[PET-OMAD-S (machine-learned potential)] intermetallic Ba2Ag4Sn3Pb (P-4m2): unit-cell volume (Z = 1) = 262.6 Å³
[DFT-r2SCAN] Cu2O (Pn-3m): unit-cell volume = 77.28 Å³, number of formula units Z = 2
[DFT-r2SCAN] LiBa2B5O10 (P21/m): unit-cell volume = 419.4 Å³, number of formula units Z = 2
[DFT-PBEsol] intermetallic TaMoRu3Co3 (P-4m2): unit-cell volume = 102.1 Å³, number of formula units Z = 1
[rVV10] Mg2VI6 (C2/m): unit-cell volume (Z = 2) = 611.1 Å³
[GAM] ZrRu2Ge (P4/mmm): unit-cell volume (4 atoms) = 61.33 Å³, volume per atom = 15.33 Å³
[r2SCAN+rVV10] Sn2(BF4)BrF2 (P1): unit-cell volume = 179.6 Å³, number of atoms in the cell = 10, volume per atom = 17.96 Å³
[DFT-r2SCAN] LiGeF5 (C2/c): unit-cell volume = 341.9 Å³, number of atoms in the cell = 28